{"compound": "HgKLiTe2", "space_group": "I-4m2", "method": "DFT (PBEsol)", "cell volume V (10 atoms) [Å³]": 300.1}
{"compound": "Co21B6Sb2", "space_group": "Fm-3m", "method": "DFT (r2SCAN)", "cell volume V [Å³]": 1158, "number of formula units Z": 4}
{"compound": "Cl10CoW2", "space_group": "Cc", "method": "r2SCAN+U+rVV10", "cell volume V [Å³]": 1267, "number of atoms in the cell": 52, "volume per atom [Å³]": 24.37}
{"compound": "AlB2GaP4", "space_group": "Pm", "method": "PET-OMat-S (machine-learned potential)", "cell volume V [Å³]": 128.9, "number of atoms in the cell": 8}
{"compound": "NbO4V", "space_group": "Pmn21", "method": "DFT-LDA", "cell volume V [Å³]": 125.6, "number of atoms in the cell": 12}
{"compound": "AgKO", "space_group": "F-43m", "method": "SevenNet-0 (machine-learned potential)", "cell volume V (12 atoms) [Å³]": 232.8}
{"compound": "CoPt2Si6", "space_group": "Immm", "method": "MACE-MPA-0 (machine-learned potential)", "cell volume V [Å³]": 274.3, "number of formula units Z": 2}
{"compound": "CGaTi3", "space_group": "Pm-3m", "method": "r2SCAN+SOC", "cell volume V [Å³]": 71.26, "number of atoms in the cell": 5}
{"compound": "Sn7S5Se2", "space_group": "R-3m", "method": "hybrid DFT (HSE06)", "cell volume V (hexagonal axes, Z = 3) [Å³]": 1059}
{"compound": "Br4Si", "space_group": "I-43m", "method": "rev-vdW-DF2", "remark": "doubtful: two programs disagree under rev-vdW-DF2", "cell volume V [Å³]": 390.7, "number of formula units Z": 2}
{"compound": "C", "space_group": "Fd-3m", "method": "r2SCAN+D3(BJ)", "cell volume V (8 atoms) [Å³]": 44.87}
{"compound": "SnZn4SeTe4", "space_group": "R3m", "method": "DFT (PBEsol)", "cell volume V (hexagonal axes) [Å³]": 752.9, "number of formula units Z": 3}
{"compound": "Ni2S5Sr2Zr", "space_group": "C2/m", "method": "DFT (r2SCAN)", "cell volume V (Z = 2) [Å³]": 399.6}
{"compound": "Ag2PbS4Sn", "space_group": "C2/m", "method": "PET-OMat-S (machine-learned potential)", "cell volume V (16 atoms) [Å³]": 344.2}
{"compound": "Bi2O6Re", "space_group": "Aea2", "method": "DFT (r2SCAN)", "cell volume V (Z = 4) [Å³]": 478.4, "volume per atom [Å³]": 13.29}
{"compound": "Pd3Pt3Ti2", "space_group": "P63/mmc", "method": "DFT (r2SCAN)", "cell volume V (16 atoms) [Å³]": 238.4}